First-principles data

Formula & Space group & System & Functional & Remark & Result \\
\hline
BiI3 & P-3 & (0001)-plane biaxial strain: +3.6%, cell clamped out of plane & PBE+D3(BJ) & doubtful & hole effective mass m_h* harmonically averaged over directions 4.342 m_0 \\
cubic Y2O3 & Ia-3 & -3% biaxial strain in the (001) plane & PBEsol & doubtful & hole effective mass m_h* harmonically averaged over directions 1.823 m_0 \\
CaKF3 & Pm-3m & - & r2SCAN & doubtful & hole effective mass m_h* harmonically averaged over directions 3.720 m_0 \\
wurtzite BP & P63mc & - & PBE+rVV10L & - & hole effective mass m_h* harmonically averaged over directions 0.363 m_0 \\
alpha-Li3Sb & - & - & WC & - & hole effective mass m_h* harmonically averaged over directions 0.437 m_0 \\
w-BN & P63mc & +2.25% shear strain between [11-20] and [0001] & AM05 & - & hole effective mass m_h* harmonically averaged over directions 0.686 m_0; E_strained − E_unstrained 3.104 meV/atom; shear stress 7.473 GPa \\
NaCl-type CaTe & - & at p = 1.5 GPa & r2SCAN & - & hole effective mass m_h* harmonically averaged over directions 0.344 m_0 \\
AlIn3N4 & R-3m & - & LAK & doubtful & hole effective mass m_h* harmonically averaged over directions 0.699 m_0 \\
LiNaB2Br8 & Amm2 & - & PBE & - & hole effective mass m_h* harmonically averaged over directions 3.711 m_0 \\
vacancy-ordered double perovskite Rb2TiCl6 & Fm-3m & - & PBEsol & doubtful & hole effective mass m_h* harmonically averaged over directions 1.504 m_0 \\
Al3P2Sb & I-4m2 & -0.8% biaxial strain in the (001) plane & PBE+D3 & doubtful & hole effective mass m_h* harmonically averaged over directions 0.363 m_0 \\
GaInLu2O6 & P-6m2 & - & PBE & - & hole effective mass m_h* harmonically averaged over directions 1.186 m_0 \\
ZnMgSSe & Pmm2 & (010) biaxial strain, ε = +0.8% & GLLB-SC & - & hole effective mass m_h* harmonically averaged over directions 0.502 m_0 \\
NaSbN2 & R-3m & - & LDA & - & hole effective mass m_h* harmonically averaged over directions 1.731 m_0 \\
MgZnAl4O8 & F-43m & - & AM05 & doubtful & hole effective mass m_h* harmonically averaged over directions 1.051 m_0 \\
TiAl2SrO6 & P4/mmm & - & PBEsol & - & hole effective mass m_h* harmonically averaged over directions 0.627 m_0 \\